Simulation summary

- KCdAs in P4/nmm: r2SCAN+rVV10 unit cell volume 161.3 Å³, number of formula units Z 2
- Ni$_{2}$O$_{12}$Sr$_{7}$ in R32, #155: r2SCAN+U unit cell volume (hexagonal axes) 907.8 Å³, number of atoms in the cell 63, volume per atom 14.41 Å³
- farringtonite (Mg$_{3}$O$_{8}$P$_{2}$): PET-MAD-S 1.6 (machine-learned potential) unit cell volume 316.4 Å³, number of formula units Z 2, volume per atom 12.17 Å³
- C$_{5}$Mo$_{2}$Si$_{2}$Ti in R3m, #160: vdW-DF2 unit cell volume (hexagonal axes, 30 atoms) 381.8 Å³
- Ca$_{4}$CdGe$_{4}$Hg$_{3}$ in I-42m, #121: r2SCAN unit cell volume 575.6 Å³, number of formula units Z 2
- KAcTe2 in P63/mmc: r2SCAN unit cell volume (Z = 2) 336.8 Å³
- Be$_{3}$Mn$_{4}$O$_{12}$SeSi$_{3}$ in P-43n, #218: r2SCAN+U unit cell volume 582.4 Å³, number of atoms in the cell 46, volume per atom 12.66 Å³
- Be$_{3}$N$_{2}$ (beryllium nitride) in P6$_{3}$/mmc, #194: r2SCAN unit cell volume 68.02 Å³, number of atoms in the cell 10
- MnO$_{6}$TeTl$_{2}$ in P-31c, #163: r2SCAN unit cell volume 349.0 Å³, number of formula units Z 2
- MgNi$_{2}$Sb in Immm, #71: PBEsol unit cell volume 113.1 Å³, number of atoms in the cell 8
- AsTe$_{2}$ in R-3m, #166: r2SCAN+D3(BJ) unit cell volume (hexagonal axes, 18 atoms) 494.4 Å³
- La2PtAg3 in Pmm2: r2SCAN unit cell volume (6 atoms) 145.5 Å³
- AsBaHgRb in F-43m, #216: PBEsol+D3(BJ) unit cell volume (Z = 4) 486.5 Å³
- As$_{4}$BiIn$_{8}$P$_{2}$Sb in I-42m, #121: r2SCAN unit cell volume 950.3 Å³, number of atoms in the cell 32
- BiHoO$_{3}$ in R3c, #161: r2SCAN unit cell volume (hexagonal axes) 469.2 Å³, number of formula units Z 6
- CaF$_{6}$Ge in Fm-3m, #225: r2SCAN unit cell volume 531.0 Å³, number of formula units Z 4